Calculated properties

When Sm3Ni5Zn (P-3m1, trigonal) is calculated with DFT-PBE, the cell volume V is 299.0 Å³ and the number of atoms in the cell is 18.
When C15 YNi2 is calculated with DFT (LDA), the volume of the unit cell is 339.6 Å³, the number of formula units Z is 8 and the volume per atom is 14.15 Å³.
When LiCa5Ag5Sn (Imm2, orthorhombic) is calculated with DFT-PBEsol, the unit-cell volume (Z = 2) is 557.2 Å³ and the volume per atom is 23.22 Å³.
When Nd5BiTe4 (Immm, orthorhombic) is calculated with r2SCAN+rVV10, the volume of the unit cell (Z = 2) is 645.6 Å³ and the volume per atom is 32.28 Å³.
We ran DFT-r2SCAN on LaNiSb2 (P4/nmm, tetragonal) and found that its unit-cell volume is 197.2 Å³ and its number of atoms in the cell is 8.
When 1T-TiSe2 (P-3m1, trigonal) is calculated with PBE+D3(BJ), the unit cell volume is 61.36 Å³ and the number of atoms in the cell is 3.
When Hf3ZrO8 (Cmmm, orthorhombic) is calculated with CHGNet 0.3.0 (machine-learned potential), the unit cell volume (24 atoms) is 264.2 Å³ and the volume per atom is 11.01 Å³.
When Na2Co3Sb2O7 (P3, trigonal) is calculated with r2SCAN+U, the cell volume is 213.8 Å³ and the number of formula units Z is 1.
When ZnTl2SnP4 (I-42m, tetragonal) is calculated with DFT-PBEsol, the unit cell volume is 393.4 Å³, the number of formula units Z is 2 and the volume per atom is 24.58 Å³.
We ran PET-OMat-S (machine-learned potential) on PtCo4Ni3 (P3m1, trigonal) and found that its unit cell volume (Z = 1) is 93.31 Å³ and its volume per atom is 11.66 Å³.
We ran DFT-r2SCAN on MnPt3Ga2 (P-3m1, trigonal) (remark: not the ground state) and found that its unit cell volume is 89.89 Å³ and its number of atoms in the cell is 6.
When CsRbK2Cl4 (P2/m, monoclinic) is calculated with BEEF-vdW, the unit cell volume is 299.9 Å³, the number of formula units Z is 1 and the volume per atom is 37.49 Å³.
We ran DFT-r2SCAN on KNb2O4 (Pmm2, orthorhombic) and found that its unit cell volume (Z = 2) is 203.6 Å³.
We ran DFT-PBEsol on W7Ti (P-4m2) and found that its conventional cell volume (Z = 1) is 127.0 Å³.
When InGaO3 (P63/mmc) is calculated with DFT-PBE, the conventional cell volume (10 atoms) is 120.1 Å³.
When HfSnO4 (Cmmm, orthorhombic) is calculated with DFT-PBEsol, the cell volume V (Z = 2) is 147.7 Å³.
When face-centered cubic Pt is calculated with DFT-PBE, the cell volume is 62.46 Å³, the number of atoms in the cell is 4 and the volume per atom is 15.62 Å³.
When Ta6Mo (I4/mmm) is calculated with DFT-r2SCAN, the conventional cell volume is 247.9 Å³, the number of atoms in the cell is 14 and the volume per atom is 17.71 Å³.
We ran SevenNet-0 (machine-learned potential) on Ni2GaSb (Pmn21, orthorhombic) (remark: doubtful: it relaxed to a cell whose proportions differ from the given one's by over 8%) and found that its volume of the conventional unit cell (8 atoms) is 120.7 Å³.
When TiMo6Co (R-3m, rhombohedral) is calculated with DFT-r2SCAN, the unit cell volume (hexagonal axes, 24 atoms) is 362.4 Å³.
When hexagonal Pr2O3 is calculated with DFT-r2SCAN, the unit-cell volume is 79.95 Å³ and the number of atoms in the cell is 5.
We ran rev-vdW-DF2 on 1T-PtS2 (P-3m1, trigonal) and found that its volume of the unit cell (3 atoms) is 54.40 Å³.
When Ti5Ru (P4/mmm) is calculated with DFT-r2SCAN, the unit cell volume is 98.34 Å³, the number of formula units Z is 1 and the volume per atom is 16.39 Å³.
When MnZnS2 (P-4m2, tetragonal) is calculated with LDA+U, the conventional cell volume (4 atoms) is 75.69 Å³ and the volume per atom is 18.92 Å³.